| Compound | Space group | Method | Remark | Result |
|---|---|---|---|---|
| CoMnO4H | P21 | r²SCAN+U | - | unit cell volume 110.5 Å³; number of formula units Z 2; volume per atom 7.890 Å³ |
| Li3B8N8 | C2/m | r²SCAN+rVV10 | - | unit cell volume 345.4 Å³; number of atoms in the cell 38; volume per atom 9.090 Å³ |
| Hf15AcLaSr15O48 | P1 | r²SCAN0 | - | unit cell volume 1102 Å³; number of formula units Z 1 |
| AlAg6In | P4/mmm | MS-PBEl | - | unit cell volume 138.9 Å³; number of formula units Z 1; volume per atom 17.36 Å³ |
| Mg3Li4O | P-3m1 | r2SCAN meta-GGA | - | unit cell volume 128.1 Å³; number of atoms in the cell 8; volume per atom 16.01 Å³ |
| AlAu3Sr2Ge4 | P-4m2 | SevenNet-l3i5 (machine-learned potential) | - | unit cell volume (10 atoms) 220.3 Å³ |
| Ga3In3N3PAs2 | P1 | r2SCAN meta-GGA | - | unit cell volume (Z = 1) 223.5 Å³ |
| TlRbI2 | R-3m | TPSS | - | unit cell volume (hexagonal axes) 591.5 Å³; number of formula units Z 3 |
| Tl2MnO3 | Imma | r²SCAN+U | - | unit cell volume (Z = 4) 430.3 Å³ |
| Al3W2 | I4/mmm | r2SCAN meta-GGA | - | unit cell volume (Z = 2) 153.2 Å³ |
| SnGa2CdAs4 | I-4 | r²SCAN+rVV10 | - | unit cell volume (16 atoms) 400.6 Å³; volume per atom 25.04 Å³ |
| In2Zr | I41/amd | r2SCAN meta-GGA | - | unit cell volume 531.4 Å³; number of formula units Z 8 |
| Zn5CaO6 | P3m1 | r2SCAN meta-GGA | - | unit cell volume 151.7 Å³; number of atoms in the cell 12; volume per atom 12.64 Å³ |
| Na3PTe4 | I-43m | SevenNet-l3i5 (machine-learned potential) | - | unit cell volume 492.0 Å³; number of atoms in the cell 16 |
| ScLi3O3 | Pm-3m | r²SCAN+rVV10 | - | unit cell volume 72.10 Å³; number of formula units Z 1 |
| Sn2Au2Ag2SrBaSe8 | P2 | PET-OMat-S (machine-learned potential) | - | unit cell volume 469.1 Å³; number of atoms in the cell 16; volume per atom 29.32 Å³ |
| ordered Ge0.25Sn0.75 | P2/m | DFT-LDA | - | unit cell volume (8 atoms) 246.9 Å³ |
| ZrHfC | Imma | GGA-PBEsol | - | unit cell volume 396.0 Å³; number of formula units Z 8 |
| AgHf | P4/nmm | r²SCAN+D3 | - | unit cell volume (4 atoms) 76.00 Å³ |
| SrMgVP2O8 | P-1 | r²SCAN+U | - | unit cell volume 313.3 Å³; number of atoms in the cell 26; volume per atom 12.05 Å³ |
| K3Ag3As2 | R-3m | HSEsol | - | unit cell volume (hexagonal axes, 24 atoms) 652.3 Å³ |
| HfTi2C2 | C2/m | r2SCAN meta-GGA | - | unit cell volume (20 atoms) 262.0 Å³ |
| TiNa2Cl6 | P-3m1 | r2SCAN meta-GGA | doubtful: two programs disagree under PBEsol | unit cell volume 238.2 Å³; number of formula units Z 1 |
| 3R-CuLaO2 | - | HSEsol | - | unit cell volume (hexagonal axes) 211.4 Å³; number of atoms in the cell 12; volume per atom 17.62 Å³ |
| PtCaGe2 | Cmcm | r²SCAN+rVV10 | - | unit cell volume (32 atoms) 622.7 Å³ |
| AgHoSe2 | P21/c | r2SCAN meta-GGA | - | unit cell volume 364.0 Å³; number of formula units Z 4 |
| TaTi3P4 | C2 | r2SCAN meta-GGA | - | unit cell volume (Z = 2) 249.6 Å³; volume per atom 15.60 Å³ |
| B1 FeO | - | r2SCAN meta-GGA | - | unit cell volume (Z = 4) 77.52 Å³ |
| AlNaF4 | Cmcm | r²SCAN+rVV10 | - | unit cell volume (24 atoms) 279.8 Å³; volume per atom 11.66 Å³ |
| AgYSSe | Cmm2 | PET-OMat-S (machine-learned potential) | - | unit cell volume (16 atoms) 373.6 Å³; volume per atom 23.35 Å³ |
| AlCs2F5 | P4/mmm | PBE0 | - | unit cell volume (8 atoms) 169.8 Å³ |
| La4In4SeS | C2/m | HISS+SOC | - | unit cell volume 569.9 Å³; number of atoms in the cell 20 |